Simulation summary

Q: What does DFT-r2SCAN give for rock-salt ZrN?
A: The bulk resistivity at room temperature is 14.0 μΩ-cm.
Experimentally, ZrN (Fm-3m) has a resistivity of 13.6 μΩ cm (NaCl type, 298 K).

Q: What does r²SCAN with HSE06 band edges give for Al on Ti's site in TiSn7O16 (Immm) (remark: further charges may be stable)?
A: The number of unpaired spins in charge state 0 is 1 and the number of unpaired spins in charge state -1 is 0.00.